| crystal | space group | case | functional | remark | result | measured |
|---|---|---|---|---|---|---|
| InAu5Pd6 | P2/m, no. 10 | - | rev-vdW-DF2 | doubtful: the average over energy may be far from the value at the Fermi level itself, and can even change the other way | mean density of states in a window of roughly ±0.4 eV centred on E_F 0.534 states/eV per atom | - |
| Al4CuNi3 | Pmmm, no. 47 | - | optB88-vdW | - | mean density of states in a window of roughly ±0.4 eV centred on E_F 0.329 states/eV per atom | - |
| Ir6ScSi4 | P-6m2, no. 187 | Si-site As (As(Si)) (6-fold site), site fraction 1/12 | PBEsol | - | mean density of states in a window of roughly ±0.4 eV centred on E_F 0.349 states/eV per atom | - |
| L12 Pt3Cr | Pm-3m, no. 221 | - | r2SCAN | - | mean density of states in a window of roughly ±0.4 eV centred on E_F 1.075 states/eV per atom; DOS spin polarization near E_F 51.16 %; largest atomic spin magnetic moment 3.111 Bohr magnetons | ordered moment 2.22 μB (for Cr, 300 K, ordered alloy) |